crystal	symmetry	method	remark	result
HfZrCu2Sn4	P4mm	r²SCAN	-	unit cell volume 159.2 Å³; number of formula units Z 1
zinc-blende GaAs	F-43m	r²SCAN	-	unit cell volume 181.9 Å³; number of formula units Z 4
AuLuSi	#187	PET-MAD-S 1.6 (machine-learned potential)	doubtful: it relaxed to a cell whose proportions differ from the given one's by over 8%	unit cell volume (6 atoms) 116.0 Å³
MoSeTe	#160	PBE+D3(BJ)	-	unit cell volume (hexagonal axes) 196.9 Å³; number of atoms in the cell 9